MnRh3Ga2 (P-3m1) (up-up-down-down antiferromagnetic order) was studied in OFR2 (remark: doubtful), where its ΔE vs. the calculation with initially parallel spins equals 31.46 meV per Mn atom.